1. tetragonal Al2GaInSb4 (space group P-42m): GGA-PBEsol unit cell volume 241.6 Å³, number of formula units Z 1, volume per atom 30.20 Å³
2. orthorhombic CoNi4Pd3Pt (space group Fmm2): GGA-PBEsol unit cell volume 450.3 Å³, number of formula units Z 4
3. orthorhombic CaO4Rb2Si (space group Pmn2_1): GGA-PBEsol cell volume 550.1 Å³, number of formula units Z 4
4. orthorhombic GaMg2N4P (space group Pmn2_1): GGA-PBEsol unit cell volume (Z = 2) 176.2 Å³
5. Ba4AsBr4Cl (space group Immm): GGA-PBEsol conventional cell volume 755.1 Å³, number of formula units Z 2
6. rhombohedral AgI2LaSe (space group R-3m): r2SCAN+rVV10 volume of the unit cell (hexagonal axes, 30 atoms) 1076 Å³
7. cinnabar-type HgSe (space group P3221): rev-vdW-DF2 unit-cell volume (6 atoms) 158.7 Å³, volume per atom 26.46 Å³
8. Ti2CN (space group Pnnm): DFT-LDA volume of the unit cell (8 atoms) 75.57 Å³, volume per atom 9.446 Å³
9. orthorhombic IrPtW (space group Imm2): r²SCAN unit-cell volume 89.70 Å³, number of atoms in the cell 6, volume per atom 14.95 Å³
10. GaBPSb (space group P3m1): DFT-LDA unit-cell volume (Z = 1) 75.14 Å³
11. monoclinic HfInN4Zr4 (space group Cm): BEEF-vdW cell volume V 296.9 Å³, number of atoms in the cell 20, volume per atom 14.85 Å³
12. tetragonal Ag2AlInSe4 (space group I-4): HSE unit-cell volume 423.8 Å³, number of formula units Z 2
13. cubic C (space group Fd-3m): RPBE cell volume 46.68 Å³, number of atoms in the cell 8, volume per atom 5.835 Å³
14. orthorhombic AgHg3 (space group Cmmm): HISS volume of the unit cell (8 atoms) 177.7 Å³
15. orthorhombic O2Te (space group Pmc2_1): r2SCAN+D3(BJ) volume of the unit cell 183.8 Å³, number of atoms in the cell 12
16. tetragonal Ir2TiWY (space group I-4m2): r²SCAN unit-cell volume 193.1 Å³, number of atoms in the cell 10, volume per atom 19.31 Å³
17. Zn2SeO (space group Cmmm): SevenNet-l3i5 (machine-learned potential) volume of the conventional unit cell (Z = 4) 291.2 Å³, volume per atom 18.20 Å³
18. tetragonal HfO4V (space group P-4m2): GGA-PBE volume of the conventional unit cell (Z = 1) 62.46 Å³, volume per atom 10.41 Å³
19. orthorhombic Ge3Pd3TaTi2 (space group Amm2): HSE volume of the conventional unit cell (Z = 2) 279.0 Å³
20. HP3-S2Si: r²SCAN volume of the conventional unit cell (12 atoms) 268.2 Å³
21. hexagonal Nb4S8V (space group P6_3/mmc): GGA-PBEsol unit cell volume (Z = 2) 450.1 Å³
22. tetragonal Al3PtTi (space group I4/mmm): r²SCAN cell volume (Z = 4) 335.2 Å³
23. Ca5Mg3Si4 (space group P-43m): DFT-LDA volume of the conventional unit cell 303.2 Å³, number of atoms in the cell 12, volume per atom 25.27 Å³
24. trigonal CaCoO6Pt (space group P312): GGA-PBEsol unit-cell volume (Z = 1) 107.4 Å³
25. tetragonal CdLaYZn (space group P4mm): MACE-MPA-0 (machine-learned potential) conventional cell volume 106.2 Å³, number of formula units Z 1
26. cubic Ag2AuCd (space group Fm-3m): PET-OMAD-S (machine-learned potential) unit cell volume 278.1 Å³, number of formula units Z 4
27. Ti2TaAl3 (space group P-3m1): r²SCAN unit-cell volume (Z = 1) 97.60 Å³
28. rhombohedral C2Ga13 (space group R-3m): PET-OMat-S (machine-learned potential) volume of the unit cell (hexagonal axes) 922.4 Å³, number of atoms in the cell 45
29. α-CoV2O6 (space group C2/m): r2SCAN+rVV10 unit cell volume 192.8 Å³, number of formula units Z 2, volume per atom 10.71 Å³
30. trigonal S3Se5Ta2W2 (space group P3m1): vdW-DF-cx volume of the conventional unit cell 241.4 Å³, number of atoms in the cell 12, volume per atom 20.12 Å³
31. brookite (O2Ti): r2SCAN+rVV10 cell volume V 255.6 Å³, number of atoms in the cell 24
32. orthorhombic As2Ga5P2Sb (space group Imm2): GGA-PBEsol unit-cell volume 453.4 Å³, number of formula units Z 2